DFT results

* AgBiSeTe in R3m, No. 160: PBE+D3(BJ) volume of the unit cell (hexagonal axes) 314.3 Å³, number of atoms in the cell 12
* Sm3Ru4Ge13 in P-4m2: r2SCAN meta-GGA volume of the unit cell 413.6 Å³, number of formula units Z 1, volume per atom 20.68 Å³